Crystal & Symmetry & Theory & Result \\
\hline
cristobalite-type PON & I212121 & DFT-r2SCAN & unit cell volume 148.6 Å³; number of formula units Z 4 \\
Y5TeSe5 & C2/m & DFT-r2SCAN & unit cell volume (Z = 2) 593.0 Å³ \\